Computed values

Compound  Symmetry  Theory  Remark  Result
magnesium carbodiimide (MgCN$_2$)  R$\bar{3}$m  r²SCAN  -  conventional cell volume (hexagonal axes, Z = 3) 130.3 Å³; volume per atom 10.86 Å³
Ca2Ti2SnO8  C2/m  SevenNet-0 (machine-learned potential)  -  conventional cell volume (26 atoms) 344.3 Å³
Ce2 Ni2 Zn1  Immm  r²SCAN  -  conventional cell volume 186.5 Å³; number of atoms in the cell 10
Mn1 Ni5 Pd1 Pt1  P4/mmm  TM  -  conventional cell volume (8 atoms) 95.73 Å³
rocksalt magnesium selenide  -  SCAN  -  conventional cell volume (Z = 4) 162.4 Å³
Bi1 Rh2  Pnma  r²SCAN+rVV10  -  conventional cell volume (12 atoms) 204.6 Å³
tin oxalate (SnC$_2$O$_4$)  C2/c  r²SCAN+rVV10  -  conventional cell volume (Z = 4) 368.9 Å³
corundum-type dithallium trioxide  -  HSE  -  conventional cell volume (hexagonal axes, 30 atoms) 425.4 Å³
TaNb2P5  Cmc21  PET-OMat-S (machine-learned potential)  -  conventional cell volume (32 atoms) 607.7 Å³
Ag2 Bi2 La1  P4/nmm  r²SCAN+rVV10  -  conventional cell volume (Z = 2) 271.7 Å³
cubic KCdF3  Pm-3m  PBEsol+U  -  conventional cell volume (5 atoms) 84.72 Å³; volume per atom 16.94 Å³
I3 Mg3 P1  Pm  GGA-PBEsol  -  conventional cell volume 236.6 Å³; number of atoms in the cell 7
HfZrSn2Se8  P-1  r²SCAN+D3(BJ)  -  conventional cell volume 316.3 Å³; number of atoms in the cell 12
Co1 Cu1 Y2  P4/mmm  HSE  not the ground state; doubtful  conventional cell volume (4 atoms) 84.30 Å³
Hg4 S1 Te5 Zn2  P3m1  Stillinger-Weber (force field)  -  conventional cell volume 363.2 Å³; number of formula units Z 1; volume per atom 30.27 Å³
Pb3 S6 Se2 Zn5  P3m1  GGA-PBEsol  -  conventional cell volume 388.2 Å³; number of formula units Z 1
Ba1 Hf2 O6 Sr1  R3  TPSSh  -  conventional cell volume (hexagonal axes, 30 atoms) 462.0 Å³
Al1 Ni6 Sc5  Immm  r²SCAN  -  conventional cell volume 357.8 Å³; number of atoms in the cell 24
Cl15 Co1 Th6  Im$\bar{3}$m  r²SCAN+rVV10  -  conventional cell volume (44 atoms) 1370 Å³; volume per atom 31.14 Å³
Co3Zn2B2  Cmmm  GGA-PBEsol  -  conventional cell volume 133.9 Å³; number of atoms in the cell 14
Pt5Ga  Cmmm  HSE12s  -  conventional cell volume (Z = 2) 178.4 Å³; volume per atom 14.87 Å³
Ba2 Cu2 Se5 U1  C2/m  r²SCAN+rVV10  -  conventional cell volume 516.2 Å³; number of atoms in the cell 20
Sc6Ga2Al  P-62m  r²SCAN  -  conventional cell volume (Z = 1) 191.4 Å³; volume per atom 21.27 Å³
In24 S48 Sc7 Y1  R3  r²SCANh  -  conventional cell volume (hexagonal axes) 5285 Å³; number of atoms in the cell 240
SrPdPt2O6  Cmmm  LDA  -  conventional cell volume (20 atoms) 238.6 Å³
Hf3ZrTi2Ge3  Amm2  GGA-PBEsol  -  conventional cell volume 324.7 Å³; number of atoms in the cell 18
CsCu2F7  P2/c  r²SCAN  -  conventional cell volume (20 atoms) 282.8 Å³; volume per atom 14.14 Å³
B1 Cu1 S2  Pna2$_1$  r²SCANh  -  conventional cell volume (16 atoms) 225.9 Å³
Au1 Ga1 H4  Cmmm  PBE+D3(BJ)  doubtful  conventional cell volume 131.7 Å³; number of formula units Z 2; volume per atom 10.98 Å³
Bi1 Cu3 Fe4 O12  Im$\bar{3}$  r²SCAN+U  -  conventional cell volume 406.4 Å³; number of atoms in the cell 40
Mo1 Nb1 Ta1 W1  F$\bar{4}$3m  PET-OMAD-S (machine-learned potential)  -  conventional cell volume 263.0 Å³; number of formula units Z 4
C32 Mn1 N32 Ni8 Zn7  P$\bar{4}$2m  r²SCAN  -  conventional cell volume 1430 Å³; number of atoms in the cell 80; volume per atom 17.87 Å³